DFT results

1. Ag2 Ge1 O3 (I4/m): r²SCAN magnetic moment 0.00 μB per formula unit
2. Dy3GaS6 (dysprosium gallium sulfide) (Cmc21): r²SCAN (remark: 4f moments left out) total magnetic moment per formula unit 0.00 Bohr magnetons
3. CaCdZnN2 (calcium cadmium zinc nitride) (P3m1): r²SCAN total magnetic moment 0.00 μB/formula unit
4. SnCl2 (tin chloride) (R-3): r2SCAN+rVV10 magnetic moment 0.00 μB per formula unit
5. MnCo2Ge (Fm-3m): SCAN net moment 5.01 μB/formula unit
6. Ni3Al4O9 (nickel aluminum oxide) (P-1): r²SCAN net moment 0.00 μB/formula unit
7. cubic perovskite MgCoH3: r²SCAN magnetic moment per formula unit 0.00 μB
8. Ca2GeSe3 (Immm): r2SCAN+rVV10 total magnetic moment per formula unit 0.00 Bohr magnetons